## MgTi11O20 in Cm
r2SCAN+U results
shear modulus: 66.5 GPa
Young's modulus: 177 GPa
Poisson ratio: 0.33
density: 3.84 g/cm³
hydrostatic bulk modulus: 174 GPa
universal anisotropy index: 0.48

## tetragonal LaPt$_2$GaSi (lanthanum platinum gallium silicide) in P4/nmm
r²SCAN results
shear modulus: 40.7 GPa
Young's modulus: 111 GPa
Poisson ratio: 0.37
density: 11 g/cm³
hydrostatic bulk modulus: 142 GPa
universal anisotropy index: 1.8